Computed values

cubic BaO₃Sn (Pm3̄m, no. 221), electrons by HSE06 with spin–orbit coupling => largest ratio of power factor to scattering time at 300 K 1.9 ×10¹⁰ W/(m K² s), largest ratio of power factor to scattering time at 600 K 5.2 ×10¹⁰ W/(m K² s), largest ratio of power factor to scattering time at 900 K 9.4 ×10¹⁰ W/(m K² s)
ZrTi5Nb2 (Fmm2) by r2SCAN => enthalpy of formation 0.09 eV per atom
NaBa3SbS6 (R-3c) by r²SCAN+rVV10 => DOS-weighted average of E − E_VBM over occupied S 3p states -1.47 eV
AgBa₂CuSb₂ (P6̄m2, no. 187) by r²SCAN+rVV10 => energy above hull (E_hull) 18 meV atom⁻¹, E_coh 3.75 eV per atom, theoretical density 6.35 g/cc, heat of formation with spin-orbit effects included -0.864 eV per atom
FeLaSe₃ (Pnma, no. 62), non-spin-polarized by r2SCAN => cell volume per atom 21.7 Å³/atom
F₆WZn (R3̄, no. 148) by r²SCAN+U (remark: elastically unstable) => 15 component of the elastic stiffness tensor in Voigt notation 14.8 GPa
Bi₃Gd₅ (P6₃/mcm, no. 193) by r²SCAN+rVV10 => modulus of rigidity 30.1 GPa, E-modulus 77.4 GPa, Poisson's ratio σ 0.29, theoretical density 9.88 g/cc, bulk modulus 59.9 GPa, universal anisotropy index A^U 0.43
Nb₂O₁₃Se₄ (Pc, no. 7), molybdenum substituting for niobium, at (0, 0.0, 0), Wyckoff 2a by r²SCAN with HSE06 band edges => free-to-bound emission linewidth at 300 K (hole capture in charge state 0) 0.66 eV
Sc4AgZn2Ga (R-3m) by r2SCAN => interband contribution to ε2 at 3 eV 13, interband contribution to ε2 at 5 eV 7.4
Al₂₂La₃Y₃ (Cm, no. 8) by r2SCAN => cell volume per atom 20.2 Å³/atom
As₂O₇Pb₂ (C2/m, no. 12) by r2SCAN => magnetic moment 0.00 μ_B/atom
C₃H₄BrCdN₃S (P2₁/c, no. 14) by r²SCAN+rVV10 shifted to the HSE06 gap => direct absorption onset at α = 1 μm⁻¹ 4.67 eV, calculated absorption onset energy minus bandgap 0.18 eV, direct absorption onset at α = 10 μm⁻¹ 4.84 eV, absorption coefficient at 589 nm from direct transitions 0.00 per μm, ideal solar cell efficiency for a 0.5 μm thick absorber with direct absorption only 0.0 %
wurtzite HgS by PBEsol => theoretical density 7.614 g/cc, nearest-neighbor distance averaged over all atoms 2.542 Å, a 4.158 Å, c 6.778 Å, mean distance d_avg of the 4 nearest atoms from the S site 2.545 Å; vs measured: HgS (phase not stated): density 8.09 g/cm³
V2MoCo9 (P-3m1) by HISS => cell volume per atom 10.4 Å³/atom
KLiBeCl4 (P21/m) by r2SCAN => me* 0.47 m_0
double perovskite Ca₂InO₆Os by r²SCAN and HSE06 => ε∞ 4.63, lattice contribution to the permittivity ε_latt 12.8, refr. index 2.15, birefringence Δn 0.043, R (below Eg) 0.133, electronic polarizability 16.0 Å³ per formula unit